Calculated properties

cesium copper gold selenide (Cs2CuAuSe6) in #5 was studied in HSE, where its theoretical band-gap energy equals 1.35 eV.